{"formula": "SrNiCu₂", "sg": "R3m", "xc": "r²SCAN", "wavenumber of the lowest-lying optical phonon at the Brillouin zone centre (negative if imaginary) [cm⁻¹]": 62.28}
{"formula": "Mg₃Cu₄Al", "sg": "P4/mmm", "xc": "PBEsol", "wavenumber of the lowest-lying optical phonon at the Brillouin zone centre (negative if imaginary) [cm⁻¹]": 88.19, "300 K lattice-scattering resistivity in the basal plane [μΩ·cm]": 5.970, "c-axis ρe-ph at 300 K [μΩ·cm]": 6.867, "electron-phonon coupling strength λ": 0.311, "mean free path of electrons at 300 K [nm]": 16.80}
{"formula": "GaAl₂B₂N₅", "sg": "R3m", "case": "(0001) plane strained biaxially by -2.25%", "xc": "PBEsol", "wavenumber of the lowest-lying optical phonon at the Brillouin zone centre (negative if imaginary) [cm⁻¹]": 112.7, "lattice thermal conductivity (κxx + κyy + κzz)/3 at 300 K [W m-1 K-1]": 29.03, "κL perpendicular to c at 300 K [W m-1 K-1]": 33.71, "isotropic average of the lattice thermal conductivity tensor at 300 K in the absence of isotopic disorder [W m-1 K-1]": 29.60}
{"formula": "TaPt₂", "sg": "Cmcm", "xc": "PBEsol", "wavenumber of the lowest-lying optical phonon at the Brillouin zone centre (negative if imaginary) [cm⁻¹]": 60.85}
{"formula": "In4NSb3", "sg": "P3m1", "xc": "r²SCAN", "wavenumber of the lowest-lying optical phonon at the Brillouin zone centre (negative if imaginary) [cm⁻¹]": 25.32}
{"formula": "Hf₄AuZn", "sg": "Cmmm", "xc": "PBEsol", "wavenumber of the lowest-lying optical phonon at the Brillouin zone centre (negative if imaginary) [cm⁻¹]": 66.23}
{"formula": "SrNiSeO₆", "sg": "P312", "case": "at a pressure of 6 GPa", "xc": "SG4", "wavenumber of the lowest-lying optical phonon at the Brillouin zone centre (negative if imaginary) [cm⁻¹]": 139.7}
{"formula": "SrMgAg₅", "sg": "I4̄m2", "xc": "PET-OMAD-S (machine-learned potential)", "wavenumber of the lowest-lying optical phonon at the Brillouin zone centre (negative if imaginary) [cm⁻¹]": 62.63}